Within hybrid DFT (HSE06), PtGa8O8 in Fm-3m, #225 is found to have a theoretical lowest direct bandgap of 2.89 eV, a theoretical electronic band gap E_g with SOC included of 2.75 eV and a theoretical lowest direct energy gap with spin–orbit effects of 2.75 eV.
La5V3O7Se6 in Pmmn was studied in DFT (r2SCAN), where its theoretical band-gap energy equals 0.00 eV.
Within DFT-PBEsol, the (100) surface of ZnTa2O6 in P42/mnm (4.7 Å film) is found to have a surface energy γ of 0.99 J/m².
Within r2SCAN+rVV10, Rh3IrS6 in P-1, #2 (temperature: 300) is found to have a r2SCAN BTE lattice thermal conductivity along c at 300 K of 21.45 W/m·K.